First-principles data

r2SCAN + spin-orbit coupling predicts that ZnIn2Se2S2 in P1, #1 has an intrinsic σ/τ at 900 K of 0.00017 ×10¹⁸ per Ω m s.

Meep, on r2SCAN predicts that Y4GeTe3 in Cmmm has a polarization extinction ratio (PER) of the wire grid at 365 nm of 15.6 dB and a wire-grid polarizer transmittance at 365 nm of 72 %.

r2SCAN+rVV10 predicts that SnN2F2 in Cm has an elastic constant C46 of 1.2 GPa.

HSE06+D3(BJ) predicts that SiS2 in Pa-3, #205 (remark: doubtful: it includes the strain energy of another functional's geometry) has a total energy with respect to the I4/mcm structure of 424.1 meV/atom.

r2SCAN+rVV10 with HSE06 band edges predicts that chalcopyrite MgGeAs2(101) on a tetragonal AgGaSe2(101) substrate, lattice match 2 (remark: this method missed its lab check) has a valence band offset of MgGeAs2 with respect to AgGaSe2 of 0.41 eV and a conduction band offset of MgGeAs2 with respect to AgGaSe2 of 0.54 eV.

r2SCAN meta-GGA gives LaCoAs2 in Cmmm a formation energy per atom of -0.9 eV per atom.

DFT (PBEsol) predicts that ScAl5N6 in P31m (remark: without LO-TO splitting) has a top zone-centre optical mode of 747 cm^-1.

r2SCAN meta-GGA gives Ta4GaC2 in Cmcm, #63 a real part of the dielectric constant at a wavelength of 633 nm of 3.4 and an imaginary permittivity ε″ at 633 nm of 25.

HSEsol gives ScZr2Ir2AgSnSb2 in Imm2, #44 a computed smallest valence-to-conduction band separation at the same k-point of 1.38 eV, a computed E_gap with SO coupling of 1.06 eV, a density of 9.55 g/cc and an energy above the lowest-energy combination of other phases of 61 meV/atom.

HSE06 hybrid DFT predicts that C20H20N4 in P-1 has a computed smallest valence-to-conduction band separation at the same k-point of 3.82 eV and a computed E_gap with SO coupling of 3.78 eV.

r2SCAN with HSE06 band edges predicts that the Sr_Sn defect in SrSnO3 in Imma, #74 (Δμ at the growth limit of lowest defect ΔH_f) (remark: further charges may be stable; The perfect crystal gains by a distortion that a defect or a carrier set off in another calculation, so it is probably unstable at 0 K, and these numbers are for the undistorted form) has a defect formation enthalpy with the Fermi energy at midgap of 3.51 eV.

r2SCAN + spin-orbit coupling predicts that CB electrons in Mg2SnSiAs4 in I-4, #82 has a 900 K Seebeck coefficient when doped to 1e+18 carriers per cubic centimeter of -641 μV/K, a 900 K Seebeck coefficient when doped to 1e+19 carriers per cubic centimeter of -445 μV/K, a 900 K Seebeck coefficient when doped to 1e+20 carriers per cubic centimeter of -264 μV/K and a 900 K Seebeck coefficient when doped to 1e+21 carriers per cubic centimeter of -126 μV/K.

r2SCAN+D3(BJ) gives Ca6SO2F6 in P-31m, #162 a formation energy per atom of -3.7 eV per atom.

r2SCAN + spin-orbit coupling gives MgZr2Fe in P4/mmm, #123 a magnetocrystalline anisotropy energy per unit volume of 0.19 MJ/m³.

r2SCAN + spin-orbit coupling gives BaCuSi2P3 in P2_1/m, #11 (remark: The undoped crystal's own electrons and holes change the coefficient by 10 μV/K or more up to 10¹⁸ per cm³ at 900 K, and the second set's often at heavier doping and lower temperature too. Those values hang on the gap, and on giving electrons and holes the same relaxation time. r2SCAN usually makes a gap too narrow. HSE06 gives these bands a gap of 1.13 eV) an intrinsic σ/τ at 600 K of 0.0025 ×10¹⁸ per Ω m s and an intrinsic σ/τ at 900 K of 0.054 ×10¹⁸ per Ω m s.

r2SCAN meta-GGA predicts that Sc4BiSb2 in I-42d, #122 has a ρ × λ (worst axis) of 100 ×10⁻¹⁶ Ω m² and a transport spin polarization of 94 %.